hexagonal ZnS (10-10) [4H polytype]/KTaO3 (100) heterojunction by r2SCAN+rVV10 with HSE06 band edges -> valence band offset of ZnS with respect to KTaO3 0.59 eV, conduction band offset of ZnS with respect to KTaO3 0.60 eV
Ni2PdGa (P4/mmm, tetragonal) by r2SCAN -> site-resolved magnetic moment (Ni) 0.49 μ_B, site-resolved magnetic moment (Pd) 0.10 μ_B
Li2Rh2GeO6 (C2/m, monoclinic) by r2SCAN -> energy above the hull (EAH) 48 meV per atom, cohesive energy per atom 4.72 eV atom⁻¹, theoretical density 5.83 g/cm3
TaRhNi (P63/mmc, hexagonal) by r2SCAN -> lowest zone-center optical phonon frequency (negative if imaginary) 96.00 1/cm
Co4GaGe3 (R3, rhombohedral) by r2SCAN, for the best-conducting or the mean polarisation (remark: above a zero of ε1 at 0.48 eV that is too damped to count) -> energy ħω_pl of the lowest plasma resonance (highest-conductivity or mean polarisation) 19.40 eV
Zn5HgSe3Te3 (P3m1), at 0.5 GPa by HSE06 -> calculated min. direct gap 1.243 eV, median energy of optical transitions 5.490 eV
NaSr3Si4 (Pmm2) by r2SCAN -> width of the transparency window above the lowest plasmon 0.00 eV, width of the photon-energy interval showing hyperbolic behaviour 0.21 eV, C* (CIE L*C*h) 3, L* value 68, a* value -3, CIE 1976 colour parameter b* 1
HfNiIrZn (I-4m2, tetragonal) by r2SCAN -> electronic DOS at the Fermi energy 0.29 per eV per atom